DFT results

r2SCAN predicts that Ge2Tc4Th [Cmmm] has a CIELAB lightness L* of 79, a colour parameter a* of 0.00, a CIE b* of -3 and a colour coordinate C* (CIELAB) of 3. r2SCAN gives YNi5Al7 [Imm2] a density of states at the Fermi energy of 0.32 per eV per atom. r2SCAN gives MnSc2Se4 [C2/m] a mean vibrational wavenumber of the Mn sublattice of 128 cm⁻¹, a mean vibrational wavenumber of the Sc sublattice of 202 cm⁻¹ and a mean vibrational wavenumber of the Se sublattice of 141 cm⁻¹. r2SCAN+U gives Ba2CeO6Re [C2/m] a Vzz(Ba) of -1.29 ×10²¹ V/m², an EFG asymmetry parameter η at the Ba site of 0.61, a magnitude of CQ(Ba) of 7.38 MHz, a highest-frequency Ba NQR line of 3.91 MHz, a Vzz(Re) of 0.50 ×10²¹ V/m² and an EFG asymmetry parameter η at the Re site of 0.33. r2SCAN+rVV10 with HSE06 band edges predicts that In vacancy in AgHg2InSe4 [Cm] has a (+/0) defect level above the top of the valence band of 0.22 eV and a (+/0) defect level below the bottom of the conduction band of 0.01 eV. r2SCAN gives PdSSn [P213] a D_calc of 7.25 g/cm3, an energy relative to the most stable decomposition products of -31 meV per atom and a crystal binding energy relative to isolated atoms of 3.95 eV per atom. r2SCAN + SOC predicts that CuO3S [C2/m] has an orbital moment per Cu atom for M ∥ [0.87 0 1] of 0.022 Bohr magnetons and an orbital magnetic moment of copper with spins along the b axis of 0.029 Bohr magnetons. HSE06 predicts that Cu2O5V [Pnnm] has a largest sphere-integrated Cu moment magnitude of 0.71 Bohr magnetons. r2SCAN+rVV10 gives C20H22MnN12O4 [P-1] a total magnetic moment per atom of 0.08 μB per atom. r2SCAN+rVV10 predicts that LiRbSe3U [Cmcm] has an unsigned on-site spin magnetic moment (U, w/ SOC) of 1.86 Bohr magnetons. r2SCAN+rVV10 gives glassy hafnium barium titanium oxide (Hf0.51Ba0.28Ti0.21O1.72) (remark: a learned potential made the glass; this method failed its lab check; its conductivities tend to be low) a thermal conductivity at 300 K from Allen-Feldman theory of 0.619 W m-1 K-1 and a thermal diffusivity a (T = 300 K) of 0.285 mm²/s. PBEsol + SOC predicts that B2TaTi [Amm2] has an a-axis plasma energy of 6.5 eV, a ħω_p,b of 3.8 eV and a plasma energy along the c axis of 3.6 eV. r2SCAN+rVV10 gives the (10-1) surface plane of Ba2S4V [P21/m] a surface energy σ of 0.41 J/m^2. PBEsol predicts that C3NbTaV2 [R3m] has a lowest Γ-point phonon frequency excluding acoustic modes (imaginary reported as negative) of 72.15 cm⁻¹. r2SCAN+U gives Li4PbCu3F12 [Im-3] an EFG asymmetry parameter η at the Cu site of 0.10, a magnitude of CQ(Cu) of 86.7 MHz, a highest-frequency Cu NQR line of 43.4 MHz, a Vzz(F) of 7.20 ×10²¹ V/m² and an EFG asymmetry parameter η at the F site of 0.04. r2SCAN+rVV10 gives Pd(SO4)2 [C2/m] (remark: without LO-TO splitting) a maximum zone-center phonon frequency (no LO-TO splitting) of 1321 cm⁻¹. r2SCAN+rVV10 predicts that BaGdAuTe3 [Cmcm] has an E above hull of 0.0 meV per atom, a crystal binding energy relative to isolated atoms of 4.42 eV per atom, a D_calc of 7.59 g/cm3 and a formation energy with SOC of -1.436 eV per atom. r2SCAN gives Ge4In2Ir4La [I-42m] a number of electrons in occupied 4p states per Ge atom of 2.7 and a band center ε_4p − EF of occupied Ge states of -3.97 eV. r2SCAN + SOC gives holes in Hg2S3Zn [P3m1] (remark: The undoped crystal's own electrons and holes change the coefficient by 10 μV/K or more up to 10¹⁹ per cm³ at 600 K and up to 10¹⁹ at 900 K, and the second set's often at heavier doping and lower temperature too. Those values, of which some even have their sign reversed, hang on the gap, and on giving electrons and holes the same relaxation time. r2SCAN usually makes a gap too narrow. HSE06 gives these bands a gap of 0.97 eV) a Seebeck coefficient at 900 K and a carrier concentration of 1e+18 cm⁻³ of -143 μV/K, a Seebeck coefficient at 900 K and a carrier concentration of 1e+19 cm⁻³ of 132 μV/K, a Seebeck coefficient at 900 K and a carrier concentration of 1e+20 cm⁻³ of 289 μV/K and a Seebeck coefficient at 900 K and a carrier concentration of 1e+21 cm⁻³ of 123 μV/K. PBEsol predicts that SrGa2P2 [P63/mmc] has a volume of 21.9 Å^3/atom. HISS predicts that CoW [Pmma] has a density of states within about 0.4 eV of the Fermi energy of 0.580 states/eV per atom and a Γ-point frequency of the computational cell's topmost phonon branch of 272.3 cm⁻¹. r2SCAN+rVV10 predicts that C16H14N4O [P21] has an electron effective mass along a direction 4° from [100] of 2.5 m₀, a conduction-band effective mass along b of 4.0 m₀ and an effective mass of electrons at an angle of 4° to the normal of the ab plane of 27 m₀. r2SCAN+rVV10 gives C8H10ClNO3 [P-1] an effective mass of electrons of 6.60 m₀. PBEsol gives Ge4La2PdRh [Amm2] a compression modulus of 106 GPa. r2SCAN with HSE06 band edges predicts that interstitial Al in YAG (Y3Al5O12) [Ia-3d] (in the growth that favours it most) (remark: further charges may be stable) has an E_form (EF at midgap) of 0.90 eV. r2SCAN+U + SOC predicts that O1-NiO2 (remark: The undoped crystal's own electrons and holes change the coefficient by 10 μV/K or more up to 10¹⁸ per cm³ at 900 K, and the second set's often at heavier doping and lower temperature too. Those values hang on the gap, and on giving electrons and holes the same relaxation time. HSE06 gives these bands a gap of 2.48 eV) has an intrinsic Seebeck coefficient at 900 K with DOS scattering of -691 μV/K. r2SCAN predicts that Heusler MnRu2Si [Fm-3m] has a density of states at the Fermi energy of 0.49 per eV per atom. PBEsol gives Br6Cs2LiRh [P-3m1] (remark: doubtful) an orientationally averaged effective hole mass (harmonic average) of 2.449 m₀. HSE06 gives perovskite H3MgNa a computed band gap of 4.58 eV. HSE06 gives a substitutional N impurity at the S site neighboring a S monovacancy in 2H-S2W a total magnetic moment in charge state +1 of 0 Bohr magnetons, a total magnetic moment in charge state 0 of 1 Bohr magnetons and a total magnetic moment in charge state -1 of 0 Bohr magnetons. r2SCAN+rVV10 gives AsRb2Tl [P21/m] an effective mass of holes at 19° to the a-axis of 0.87 m₀, an effective hole mass parallel to b of 1.7 m₀ and a valence-band hole effective mass at an angle of 19° to the reciprocal axis c* of 5.5 m₀. r2SCAN predicts that Hf2In [P63/mmc] has a volume of 22.6 Å^3/atom.